r²SCAN gives Co3B (space group Cmcm) an ε_2^inter(3 eV) of 15 and an ε_2^inter(5 eV) of 7.2.
r²SCAN predicts that Zr5Au3 (space group P4/mmm) has a Zr 4d PDOS at E_F (states/eV/Zr atom) of 0.63 and an Au 5d PDOS at E_F (states/eV/Au atom) of 0.088.
r²SCAN gives La2NiAs2 (space group I4/mmm) a lowest optical phonon frequency at Γ (imaginary shown as negative) of 48.71 1/cm.
HSE06 predicts that amorphous Si58Y30Sc12 oxynitride with 5% N (remark: a learned potential made the glass) has a calculated energy gap including band tails of 5.185 eV.
r²SCAN+rVV10 predicts that SrAu2F12 (space group P-4m2) has a calculated E_g^dir (with SOC) of 2.28 eV.
r²SCAN+rVV10 predicts that RbAuScTe3 (space group P21/m) has an average Rb Bader charge of 0.79 e, an average Au Bader charge of -0.29 e, an average Sc Bader charge of 1.68 e and an average Te Bader charge of -0.73 e.
DD-RSH-CAM predicts that Si on Al's site in ZnAl10O16 (space group R3m) (site 3a at 0 0 0.31) (remark: further charges may be stable) has a (+/0) donor level above the valence band of 8.14 eV and a (+/0) donor level below the conduction band of 0.36 eV.
evGW0 gives BeZnSi2P4 (space group I-42m) a calculated bandgap of 1.83 eV.
r²SCAN predicts that SrFeZnGa2 (space group P4/mmm) has an ε_2^inter(3 eV) of 18 and an ε_2^inter(5 eV) of 5.9.
SevenNet-l3i5 (machine-learned potential) predicts that monoclinic Nb12O29 (-0.8% biaxial strain in the (100) plane) has an energy difference ΔE with respect to the unstrained lattice of 1.370 meV/atom and a mean in-plane normal stress in the tension-positive convention of -1.872 GPa.
r²SCAN+U+rVV10 predicts that NiTeO4 (space group P2/m) has a minimum Te–O interatomic distance of 1.87 Å and a minimum Ni–O interatomic distance of 2.04 Å.
r²SCAN gives Fe2Rh3Cu (space group P4/mmm) an average volume of iron atoms by Bader partitioning of 10.1 Å^3, an average volume of rhodium atoms by Bader partitioning of 16.0 Å^3 and an average volume of copper atoms by Bader partitioning of 10.8 Å^3.
r²SCAN with HSE06 band edges predicts that ZnSe(110) with a ScSi overlayer (remark: this method failed a lab check: a barrier's change between two contacts on one III–V crystal; this method failed a lab check: a barrier's change between two nitrides or other such compounds on Si or Ge) has an n-SBH of 0.39 eV and a p-SBH of 1.90 eV.
r²SCAN predicts that In7Al (space group Fm-3m) has a V/N of 25.1 Å³ per atom.
r²SCAN gives Cu3MnS4 (space group Pmn21) a ΔE_f of -0.46 eV atom⁻¹.
r²SCAN predicts that the (103) facet of UNi2Ge2 (space group I4/mmm) (outermost layer Ni, subsurface Ge) has a local magnetic moment of the topmost U atoms of 2.34 Bohr magnetons.
r²SCAN+rVV10 with HSE06 band edges gives the hexagonal Ru(10-11)/tetragonal LaCuOSe(101) interface (remark: this method failed a lab check: a barrier's change between two metals on one substrate) an n-SBH of 1.29 eV and a p-SBH of 1.34 eV.
r²SCAN with HSE06 band edges predicts that La on Sr's site in Sr2ZnWO6 (space group P21/c) (remark: further charges may be stable; The perfect crystal gains by a distortion that a defect or a carrier set off in another calculation, so it is probably unstable at 0 K, and these numbers are for the undistorted form) has a (+/0) donor level above the valence band of 3.72 eV and a (+/0) donor level below the conduction band of 0.86 eV.
CHGNet 0.3.0 (machine-learned potential) gives hexagonal MgB2 (+4.5% shear strain between [1-100] and [11-20]) a lowest optical phonon frequency at Γ (imaginary shown as negative) of 222.1 1/cm.
r²SCAN with HSE06 band edges predicts that an Er-on-Hf antisite in Er2HfS5 (space group Pnma) (remark: further charges may be stable; 4f levels left out) has a (0/−) acceptor level above the valence band of 0.06 eV and a (0/−) acceptor level below the conduction band of 2.02 eV.
r²SCAN+rVV10 gives Ba4MnAs4 (space group P42/nmc) an average Ba Bader charge of 1.31 e, an average Mn Bader charge of 0.72 e and an average As Bader charge of -1.49 e.
PET-OMAD-S (machine-learned potential) predicts that RbScSe2 (space group R3m) has a bulk modulus of 41 GPa.
r²SCAN predicts that tetragonal SrHfO3 (space group I4/mcm) (+2% biaxial strain in the (001) plane) has a lowest optical phonon frequency at Γ (imaginary shown as negative) of -100.5 1/cm, an average high-frequency dielectric constant of 4.067, a directionally averaged long-wavelength refractive index of 2.017 and a n_e − n_o of 0.028.
r²SCAN+U predicts that MgNiTi2O6 (space group R3) (at 300 K) has a cubic-to-harmonic force ratio in percent at classical thermal displacements of 14, a four-phonon scattering as a percentage of all scattering of heat-carrying phonons of 4 and a coherence contribution to lattice thermal conductivity in percent of 4.